formula, symmetry, functional, electrical resistivity at 600 K from dynamical mean-field theory [uOhm cm], paramagnetic DMFT Seebeck coefficient at 600 K [uV/K]
NdMn6Ge6, P6/mmm, "r2SCAN+DMFT at 600 K with a fixed double counting, paramagnetic, with an assumed rate for phonons", 192, -4